Calculated properties

At the MACE-MPA-0 (machine-learned potential) level, intermetallic AgCu2In in P4/mmm, tetragonal shows a unit cell volume (Z = 1) of 63.46 Å³.

According to r2SCAN meta-GGA, SrAl2B2O7 in Cmcm, orthorhombic has a unit cell volume (Z = 4) of 538.1 Å³ and a volume per atom of 11.21 Å³.

According to DFT-LDA, CrSe2 in P-3m1 has a unit cell volume (Z = 1) of 55.92 Å³.

At the r2SCAN meta-GGA level, LuSF in P4/nmm shows a unit cell volume (Z = 2) of 91.86 Å³.

According to DFT (PBEsol), Li2AgAsS4 in I-42m, tetragonal has a unit cell volume (Z = 2) of 324.4 Å³.

At the PET-OMat-S (machine-learned potential) level, intermetallic RhCo in P2/m, monoclinic shows a unit cell volume of 75.71 Å³, a number of atoms in the cell of 6 and a volume per atom of 12.62 Å³.

At the HSE06 hybrid DFT level, MoAl5 in R-3c shows a unit cell volume (hexagonal axes, 36 atoms) of 547.0 Å³ and a volume per atom of 15.20 Å³.

At the HSE06 hybrid DFT level, Na3BO4 in P2_1/c, monoclinic shows a unit cell volume (Z = 4) of 392.3 Å³ and a volume per atom of 12.26 Å³.

At the HISS level, FrLiZnPo2 in I-4m2, tetragonal shows a unit cell volume (Z = 2) of 344.6 Å³.

According to r2SCAN meta-GGA, InZrS2 (indium zirconium sulfide) in R-3m, rhombohedral has a unit cell volume (hexagonal axes, 12 atoms) of 287.9 Å³ and a volume per atom of 23.99 Å³.

At the r2SCAN meta-GGA level, Sc3Zr3MnBiSb in P-6 shows a unit cell volume (Z = 1) of 207.7 Å³.

According to r2SCAN meta-GGA, NiBe in Cmcm has a unit cell volume (8 atoms) of 70.80 Å³.

At the vdW-DF2 level, SrTlGaP2 (strontium thallium gallium phosphide) in C2/m, monoclinic shows a unit cell volume of 571.6 Å³ and a number of atoms in the cell of 20.

At the PET-OMat-S (machine-learned potential) level, ordered AlP0.375As0.625 in Amm2, orthorhombic shows a unit cell volume of 719.7 Å³ and a number of atoms in the cell of 32.

At the r²SCAN+rVV10 level, La3Bi2Te in Immm shows a unit cell volume (Z = 2) of 426.6 Å³.

According to PET-MAD-S 1.6 (machine-learned potential), TiNiGe (titanium nickel germanide) in P-62m, hexagonal has a unit cell volume (9 atoms) of 123.3 Å³ and a volume per atom of 13.70 Å³.

According to HSE06 hybrid DFT, ZnInGaTe2Se2 in C2, monoclinic has a unit cell volume of 411.7 Å³, a number of formula units Z of 2 and a volume per atom of 29.41 Å³.

At the DFT (PBE) level, Cs4TiTe4 (cesium titanium telluride) in P4_2/nmc, tetragonal shows a unit cell volume of 930.6 Å³ and a number of atoms in the cell of 18.

At the r2SCAN meta-GGA level, BaPd2Te4 (barium palladium telluride) in P2_1/m, monoclinic shows a unit cell volume of 445.1 Å³ and a number of atoms in the cell of 14.

According to DFT (PBEsol), intermetallic Nb5Al3 in I4/mcm, tetragonal has a unit cell volume (32 atoms) of 539.4 Å³ and a volume per atom of 16.86 Å³.

According to HSE06 hybrid DFT, alpha-Sr2CrO4 in I4/mmm, tetragonal has a unit cell volume (14 atoms) of 179.4 Å³ and a volume per atom of 12.81 Å³.

According to DFT (PBEsol), CsO3I in R3m has a unit cell volume (hexagonal axes) of 293.2 Å³, a number of formula units Z of 3 and a volume per atom of 19.54 Å³.

According to r2SCAN meta-GGA, Rb2NaAuH6 in I4/mmm has a unit cell volume of 347.7 Å³, a number of formula units Z of 2 and a volume per atom of 17.39 Å³.

At the r²SCAN+SOC level, intermetallic Ca2AuCu3 in Cm, monoclinic shows a unit cell volume (12 atoms) of 229.1 Å³.

At the PET-OMat-S (machine-learned potential) level, YF3 (yttrium fluoride) in Pm-3m, cubic shows a unit cell volume (4 atoms) of 83.68 Å³.

At the MACE-MPA-0 (machine-learned potential) level, MgZnHg2Te4 (magnesium zinc mercury telluride) in I-42m, tetragonal shows a unit cell volume of 553.6 Å³, a number of formula units Z of 2 and a volume per atom of 34.60 Å³.

At the HSE06 hybrid DFT level, intermetallic Mg3Ni2Cu in Cmmm, orthorhombic shows a unit cell volume of 173.0 Å³ and a number of formula units Z of 2.

According to DFT (PBE), intermetallic Zr2Co17 in R-3m, rhombohedral has a unit cell volume (hexagonal axes, 57 atoms) of 692.0 Å³.

At the HSE06 hybrid DFT level, YAlTeO6 in P312, trigonal shows a unit cell volume of 106.3 Å³ and a number of formula units Z of 1.

According to PET-OMat-S+D3(BJ) (machine-learned potential), Hf3SSe5 in Cm, monoclinic has a unit cell volume (Z = 2) of 429.8 Å³.

According to PBE+D4, InGaN2 (indium gallium nitride) in R-3m, rhombohedral has a unit cell volume (hexagonal axes) of 132.4 Å³, a number of formula units Z of 3 and a volume per atom of 11.03 Å³.

According to r²SCAN+rVV10, HfSeS in R-3m, rhombohedral has a unit cell volume (hexagonal axes) of 437.6 Å³ and a number of atoms in the cell of 18.